{"compound": "Cu3AgSb4S8", "space_group": "Pm", "method": "PET-MAD-S 1.6 (machine-learned potential)", "unit cell volume (16 atoms) [Å³]": 346.6}
{"compound": "double perovskite strontium copper tungstate", "method": "DFT (PBE)", "unit cell volume (20 atoms) [Å³]": 257.1}
{"compound": "SrH₄O₂Br₂", "space_group": "C2/m", "method": "MACE-MPA-0 (machine-learned potential)", "remark": "doubtful: it relaxed to a cell whose proportions differ from the given one's by over 8%", "unit cell volume (18 atoms) [Å³]": 379.8}
{"compound": "Nb2Pt3", "space_group": "Immm", "method": "HSE06 hybrid DFT", "unit cell volume (10 atoms) [Å³]": 158.7}